Simulation summary

With r²SCAN, we obtain for Ti₄FeCo₃ in P4/mmm a bulk modulus of 154 GPa.

With r²SCAN, we obtain for Mn5Si3-type Zr₅Si₃ in P6₃/mcm a bulk modulus of 133 GPa.